formula & symmetry & functional & unit cell volume (hexagonal axes) [Å³] & number of atoms in the cell \\
\hline
magnesium germanium nitride & No. 160 & GGA-PBEsol & 143.6 & 12 \\